DFT results

- AuCo$_{4}$Ni [P4/mmm, No. 123]: DFT (PBEsol) net magnetization 1.2 μB/atom
- ErMo15C8 [Cm]: DFT (r2SCAN) (remark: 4f moments left out) net magnetization 0.0 μB/atom
- MgTiPt2 [P4/mmm]: DFT (r2SCAN) net magnetization 0.0 μB/atom
- MoS$_{5}$Se$_{3}$Ti$_{2}$Zr [Cm, No. 8]: vdW-DF-C09 net magnetization 0.1 μB/atom